First-principles data

La2TeI [R-3m] by r2SCAN+rVV10 => conventional cell volume (hexagonal axes) 404.5 Å³, number of atoms in the cell 12
Ti2GeO6 [C222] by PET-OMAD-S (machine-learned potential) => conventional cell volume 337.5 Å³, number of formula units Z 2, volume per atom 18.75 Å³
Mg2CdO3 [Immm] by SevenNet-l3i5 (machine-learned potential) => conventional cell volume 133.1 Å³, number of atoms in the cell 12
C4H6N4O [P21/c] by r2SCAN+rVV10 => conventional cell volume 484.8 Å³, number of formula units Z 4
Mg2Y2Pd8Sn3Pb [Cm] by SevenNet-0 (machine-learned potential) => conventional cell volume 603.8 Å³, number of atoms in the cell 32, volume per atom 18.87 Å³
CdGa2O4 [R3m] by PBEsol => conventional cell volume (hexagonal axes) 501.2 Å³, number of formula units Z 6
MnIrZn4 [C2/m] by PET-OMat-S (machine-learned potential) => conventional cell volume (Z = 2) 169.3 Å³, volume per atom 14.11 Å³
Ga2Al4NAs5 [P3m1] by PBE => conventional cell volume 260.4 Å³, number of atoms in the cell 12, volume per atom 21.70 Å³
NbMoS4 [P-6m2] by PBE+D3(BJ) => conventional cell volume 107.9 Å³, number of formula units Z 1
LiTlAg2Br6 [R3] by r2SCAN+rVV10 => conventional cell volume (hexagonal axes, Z = 3) 804.0 Å³
Zr2PdAl3 [R-3m] by HSE06 => conventional cell volume (hexagonal axes) 311.3 Å³, number of atoms in the cell 18
Sr2CdI6 [P-31m] by LDA => conventional cell volume (Z = 1) 354.5 Å³
Sr3Pt3P8 [I-43m] by r2SCAN => conventional cell volume (Z = 4) 1168 Å³, volume per atom 20.86 Å³
Mo2Co2Ni [I4/mmm] by PET-OMat-S (machine-learned potential) => conventional cell volume 127.9 Å³, number of formula units Z 2
MnTaVO6 [P-31c] by r2SCAN+U => conventional cell volume 200.3 Å³, number of formula units Z 2
TiOBr [Pmmn] by PBE => conventional cell volume (6 atoms) 125.6 Å³, volume per atom 20.94 Å³